Within r2SCAN, Zr3Ga4 in Immm is found to have a longest distance from Zr to its first shell of neighbours of 3.240 Å.